Computed values

1. europium cobalt ruthenium silicide (EuCoRuSi2) in I-4m2: PBEsol unit-cell volume (Z = 2) 158.7 Å³
2. K2EuGeSe5 in P2_1/c: BEEF-vdW unit-cell volume 1116 Å³, number of atoms in the cell 36
3. barium cobalt orthosilicate in P6_3: r²SCAN unit-cell volume 622.9 Å³, number of formula units Z 6, volume per atom 14.83 Å³
4. GaAl2AsSb2 in P3m1: AM05 unit-cell volume 162.4 Å³, number of atoms in the cell 6
5. Se2PtS6 in C2/m: rev-vdW-DF2 unit-cell volume 376.1 Å³, number of formula units Z 2
6. Ni-Fe-Co compound Ni2FeCo in I-4m2: MEAM (force field) unit-cell volume 90.34 Å³, number of atoms in the cell 8
7. W-Ag compound WAg in Pmma: LDA unit-cell volume 62.60 Å³, number of formula units Z 2
8. lanthanum magnesium nickel oxide (La2MgNiO5) in C2/c: r2SCAN+U unit-cell volume (Z = 4) 458.3 Å³
9. SrAs2S6 in P-31m: PET-OMAD-S (machine-learned potential) unit-cell volume (Z = 1) 207.8 Å³
10. NbO2(ClO2) in C2: r2SCAN+rVV10 unit-cell volume (Z = 4) 353.3 Å³
11. ScBi2FeO6 in R3: PBE unit-cell volume (hexagonal axes) 409.7 Å³, number of atoms in the cell 30, volume per atom 13.66 Å³
12. Hf-Ag-Cu compound HfAgCu in I4mm: r²SCAN unit-cell volume (6 atoms) 99.82 Å³, volume per atom 16.64 Å³